- ScCoRuIn (No. 216): r²SCAN absorption of a small sphere in water (400 to 700 nm) 16 μm²/μm³, absorption of a small sphere in water (700 to 1350 nm) 4.5 μm²/μm³